First-principles data

| Compound | Symmetry | Method | Result |
|---|---|---|---|
| RuAlLa | Imma | PET-OMat-S (machine-learned potential) | unit cell volume (Z = 4) 242.3 Å³ |
| AgAuPb4 | I422 | GGA-PBE | cell volume V (12 atoms) 322.5 Å³ |
| SrYSe2F | P4/nmm | r²SCAN+D3(BJ)-ATM | volume of the conventional unit cell (10 atoms) 239.9 Å³; volume per atom 23.99 Å³ |
| PtBaTe | P6_3/mmc | SevenNet-l3i5 (machine-learned potential) | unit-cell volume (Z = 2) 180.5 Å³; volume per atom 30.09 Å³ |
| Ti5Cr3 | P4/mmm | PET-OMat-S (machine-learned potential) | unit cell volume 119.8 Å³; number of formula units Z 1 |
| rock-salt rubidium fluoride | Fm-3m | rSCAN | volume of the conventional unit cell (Z = 4) 177.5 Å³ |
| copper(III) fluoride (CuF3) | R-3c | r²SCAN | cell volume (hexagonal axes, Z = 6) 265.4 Å³ |
| Ag2MgGeSeTe3 | Cm | HSE | volume of the conventional unit cell (16 atoms) 488.2 Å³ |